Formula; Symmetry; System; Theory; Electronic heat capacity coefficient γ [mJ/(mol K²)]
Ni-Pt compound Ni2Pt; P-3m1; in the unit cell of Ir2Pt; PBEsol+DMFT; 81.60
SrRhIrGe2; I-4m2; -; PBEsol+DMFT; 3.055
Ti3Ga4; Immm; -; PBEsol+DMFT; 9.114
Ge2Pd3SiTi3; P-62m; -; PBEsol+DMFT; 6.264
Cs2NiRhS4; P2/c; 2 + 2 superlattice; PBEsol+DMFT; 35.176
Mg-Sc-Co compound MgSc2Co; P4/mmm; (110) surface, slab thickness = 4.4 Å; PBEsol+DMFT; 14.908
CsLaO6RbRu; F-43m; -; PBEsol+DMFT; 23.59
α-IrV; -; -2.4% uniaxial strain parallel to [010]; PBEsol+DMFT; 4.402